crystal; symmetry; theory; extinction ratio of the wire-grid polariser at a wavelength of 248 nm [dB]; optical transmission through the wire-grid polarizer (WGP) at 248 nm [%]
spinel Cr₂MnS₄; -; Meep, on r²SCAN with the gap of HSE06; 40.1; 43
Cu3AlTe2I2; P-4m2; Meep, on r²SCAN with the gap of HSE06; 46.7; 38